PET-MAD-S 1.6 (machine-learned potential) predicts that tetragonal ordered In0.4Ga0.6As0.8P0.2 (I-4m2) has a unit cell volume (20 atoms) of 489.9 Å³.
r2SCAN predicts that tetragonal NbNi4Ge2 (P42/mnm) has a unit cell volume (Z = 2) of 177.2 Å³.
r2SCAN gives Ag2RuTaO6 (C2/c) a unit cell volume of 538.0 Å³ and a number of formula units Z of 4.
r2SCAN gives tetragonal Ta4PtNi (P4/mcc) a unit cell volume (Z = 2) of 198.4 Å³.
r2SCAN predicts that tetragonal BaTi5Al3 (P4/nmm) has a unit cell volume (18 atoms) of 386.5 Å³ and a volume per atom of 21.47 Å³.
r2SCAN gives orthorhombic ordered Zn0.5Mg0.5Se (Pmc21) a unit cell volume of 195.7 Å³ and a number of atoms in the cell of 8.
PBE predicts that orthorhombic AuTe2I (Pmma) has a unit cell volume of 258.9 Å³ and a number of formula units Z of 2.
r²SCAN+D3(BJ) gives monoclinic Zr2S2SeTe (Cm) a unit cell volume of 617.1 Å³ and a number of formula units Z of 4.
r2SCAN gives orthorhombic TaSe2F (Imma) a unit cell volume (Z = 4) of 411.2 Å³.
r2SCAN gives orthorhombic LaV3O9 (C2221) a unit cell volume (Z = 4) of 840.8 Å³.
r2SCAN predicts that LiDyW2O8 (P2/c) has a unit cell volume (Z = 2) of 290.6 Å³ and a volume per atom of 12.11 Å³.
MACE-MPA-0+D3(BJ) (machine-learned potential) gives InGaAl2Se6 (R3) a unit cell volume (hexagonal axes) of 648.0 Å³, a number of atoms in the cell of 30 and a volume per atom of 21.60 Å³.
r²SCAN+rVV10 gives NiAs-type cobalt(II) selenide (P63/mmc) a unit cell volume (4 atoms) of 61.68 Å³.
OFR2 predicts that tetragonal Hf3Zr3Rh4Cu2 (I4/mmm) has a unit cell volume of 407.2 Å³ and a number of formula units Z of 2.
r2SCAN gives monoclinic Sr2PtSn (P21/m) a unit cell volume (8 atoms) of 252.6 Å³.
r2SCAN predicts that hexagonal TiTaNi6 (P-6m2) has a unit cell volume of 93.68 Å³, a number of atoms in the cell of 8 and a volume per atom of 11.71 Å³.
PET-OMat-S (machine-learned potential) predicts that tetragonal Mo2IrCo (P4/mmm) has a unit cell volume (4 atoms) of 55.93 Å³.
PBEsol gives cubic Sc6Si2C (Fm-3m) a unit cell volume of 651.8 Å³ and a number of atoms in the cell of 36.
LDA gives trigonal PbTiCl3I3 (P3) a unit cell volume of 255.9 Å³ and a number of formula units Z of 1.
r²SCAN+D3(BJ) predicts that monoclinic Sn2GeS2Se4 (C2/m) has a unit cell volume (Z = 2) of 432.4 Å³.
r2SCAN predicts that tetragonal La3ScSn12 (P4/mmm) has a unit cell volume (Z = 1) of 428.8 Å³.
r²SCAN+rVV10 gives SbTeCl (P3m1) a unit cell volume of 93.42 Å³ and a number of formula units Z of 1.
r2SCAN gives EuCo9Si2 (I41/amd) a unit cell volume (Z = 4) of 593.8 Å³ and a volume per atom of 12.37 Å³.
PET-MAD-S 1.6 (machine-learned potential) predicts that alpha-cristobalite GeO2 (P41212) has a unit cell volume of 176.4 Å³ and a number of atoms in the cell of 12.